AcYS$_3$ (space group Pnma), P$_\text{S}$ defect by the study of a defect (r2SCAN+rVV10, against HSE06's band edges) => defect's formation energy in mid-gap, under the growth that favours it 1.24 eV, peak energy of the emission 0.53 eV, defect's classical barrier to capture 0.06 eV
Zn2Al2S5 (space group C2), P on S's site by the study of a defect (r2SCAN+rVV10, against HSE06's band edges, with one trapped carrier's self-interaction removed) => defect's formation energy in mid-gap, under the growth that favours it 0.38 eV
gamma-CuI (space group F-43m), Te on I's site by the study of a defect (r2SCAN+rVV10, against HSE06's band edges) => defect's formation energy in mid-gap, under the growth that favours it -0.04 eV
OsCa$_2$H$_6$ (space group Fm$\bar{3}$m), H$_\text{i}$ defect by the study of a defect (r2SCAN, against HSE06's band edges) => defect's formation energy in mid-gap, under the growth that favours it 1.18 eV
IrZrSb (space group F$\bar{4}$3m), H$_\text{i}$ defect by the study of a defect (r2SCAN+rVV10, against HSE06's band edges) => defect's formation energy in mid-gap, under the growth that favours it 1.76 eV, formation energy of interstitial H⁺ at the valence-band top 0.72 eV
AlLaH$_6$ (space group R$\bar{3}$m), Be$_\text{Al}$ defect by the study of a defect (r2SCAN, against HSE06's band edges) => defect's formation energy in mid-gap, under the growth that favours it 0.89 eV
Au$_2$MgS$_2$ (space group P4$_1$2$_1$2), P$_\text{S}$ defect by the study of a defect (r2SCAN, against HSE06's band edges, with one trapped carrier's self-interaction removed) => defect's formation energy in mid-gap, under the growth that favours it 1.60 eV
YBS3 (space group Pna21), P on S's site by the study of a defect (r2SCAN+rVV10, against HSE06's band edges) => defect's formation energy in mid-gap, under the growth that favours it 2.32 eV
wurtzite BAs (space group P6$_3$mc), H$_\text{i}$ defect by the study of a defect (r2SCAN, against HSE06's band edges) => defect's formation energy in mid-gap, under the growth that favours it 2.68 eV
defect chalcopyrite CdGa2S4 (space group I-4), interstitial H by the study of a defect (r2SCAN, against HSE06's band edges) => defect's formation energy in mid-gap, under the growth that favours it 1.03 eV
WIn$_6$O$_{12}$ (space group R$\bar{3}$), H$_\text{i}$ defect by the study of a defect (r2SCAN, against HSE06's band edges) => defect's formation energy in mid-gap, under the growth that favours it -0.45 eV
PbIBr (space group Pnma), H$_\text{i}$ defect by the study of a defect (r2SCAN+rVV10, against HSE06's band edges) => defect's formation energy in mid-gap, under the growth that favours it 1.72 eV
alpha-La$_2$S$_3$, H$_\text{i}$ defect by the study of a defect (r2SCAN+rVV10, against HSE06's band edges) => defect's formation energy in mid-gap, under the growth that favours it 0.71 eV